DFT results

* CuZnV2O7 (C2): r²SCAN net spin moment 0.09 Bohr magnetons per atom
* NbV2O6 (P1, no. 1): r2SCAN+U net spin moment 0.00 Bohr magnetons per atom
* CaCu3Mn3RuO12 (R-3, no. 148): r2SCAN+U net spin moment 0.49 Bohr magnetons per atom
* Gd2IrO6 (P212121): r²SCAN net spin moment 0.00 Bohr magnetons per atom
* Co2Ni8Zn (C2/m), (100) surface, 18.2 Å film: GGA-PBEsol net spin moment 0.71 Bohr magnetons per atom
* Na3B7O12 (P-1): r²SCAN net spin moment 0.00 Bohr magnetons per atom
* Mn6Al6Si5 (I4/mmm, no. 139): r2SCAN+rVV10 net spin moment 0.00 Bohr magnetons per atom
* Pt2Al (Pnma): r²SCAN net spin moment 0.00 Bohr magnetons per atom